Simulation summary

Compound & Symmetry & Method & Result \\
\hline
Sc2Ga3Sn3 & Pmmm & DFT (r2SCAN) & field gradient Vzz (Sc) -0.38 ×10²¹ V/m²; field gradient's asymmetry (Sc) 0.74; quadrupole coupling size (Sc) 2.02 MHz; highest NQR line (Sc) 0.407 MHz \\
SrCaSn & P21/m & DFT (r2SCAN) & elastic constant (C46) -2.2 GPa \\